compound & symmetry & case & method & remark & result \\
\hline
LaYO$_{3}$ (lanthanum yttrium oxide) & P3m1, No. 156 & - & PET-OMAD-S (machine-learned potential) & - & lowest optical phonon frequency at Γ (imaginary shown as negative) 128.9 cm^-1 \\
BaLuHgF7 & I4mm & - & HSE & - & calculated bandgap 4.65 eV \\
RuIrSi$_{4}$ (ruthenium iridium silicide) & P4/mmm, No. 123 & +1% (110) biaxial strain & PET-OMat-S (machine-learned potential) & doubtful: it relaxed to a cell whose proportions differ from the given one's by over 8% & V/N 15.6 Å^3/atom \\
TaMnO$_{3}$F & P2$_{1}$, No. 4 & double counting: following, kelvin: 600 & PBEsol+DMFT at 600 K, paramagnetic & - & calculated paramagnetic-phase band gap from dynamical mean-field theory 3.0 eV; largest long-lived local moment of the paramagnet along a single axis from dynamical mean-field theory 4.9 Bohr magnetons; maximum instantaneous local moment along a single axis (DMFT) 4.87 Bohr magnetons \\